Calculated properties

[BSE on r2SCAN] triclinic ZnInCl3 (space group P1, no. 1): linear dichroism in Cl K-edge XAS = 0.23 Mb, energy of the first Cl K-edge peak below the conduction band minimum (BSE) = 0.7 eV